Computed values

When BaGa4Se7 (BGSe) (Pc, #7) is calculated with HSE06 hybrid DFT, the E_f is -1.0 eV/atom.

When In5P2As2Sb (Cm) is calculated with HSE06 hybrid DFT (remark: doubtful: it includes the strain energy of another functional's geometry), the E_f is -0.3 eV/atom.

When AlW2Ti2C3 (P63mc, #186) is calculated with PET-MAD-S 1.6 (machine-learned potential), the E_f is -0.5 eV/atom.

We ran r2SCAN meta-GGA on MnZr4N2 (Cmcm, #63) and found that its E_f is -1.1 eV/atom.

We ran DFT (PBEsol) on Ti2GeSi3 (C2221, #20) and found that its E_f is -0.6 eV/atom.

When tau-MnAl (P4/mmm) is calculated with r2SCAN meta-GGA, the E_f is -0.3 eV/atom. As measured, MnAl (phase not stated) has a formation enthalpy of -43.4 kJ/mol.

We ran r2SCAN meta-GGA on Ca8Ga2Sn (C2/m) and found that its E_f is -0.4 eV/atom.

We ran r2SCAN meta-GGA on CoTe (cobalt(II) telluride) (P63/mmc, #194) and found that its E_f is 0.0 eV/atom. In the lab, it shows a formation enthalpy of -37.6 kJ/mol (NiAs type, 298 K).

We ran r2SCAN+rVV10 on NiPtCoSi3 (Pmm2, #25) and found that its E_f is -0.3 eV/atom.

When V4Co5Bi5 (I-4) is calculated with OFR2 (remark: doubtful: it includes the strain energy of another functional's geometry), the E_f is 0.0 eV/atom.

When Sr2ZnTaO6 (R-3) is calculated with r2SCAN+D3, the E_f is -2.8 eV/atom.

We ran r2SCAN+rVV10 on KNaSe5 (Cm) and found that its E_f is -0.6 eV/atom.

When DyCe2Rb2S6 (C2/m, #12) is calculated with r2SCAN+rVV10, the E_f is -2.1 eV/atom.

When K2Ag2TiS4 (C222) is calculated with PET-MAD-S 1.6 (machine-learned potential), the E_f is -1.2 eV/atom.

We ran DFT-LDA on Cr3Ti3Si2 (R32, #155) (remark: doubtful: it includes the strain energy of another functional's geometry) and found that its E_f is -0.4 eV/atom.

We ran r2SCAN meta-GGA on Al2Zn2La (I4/mmm, #139) and found that its E_f is -0.5 eV/atom.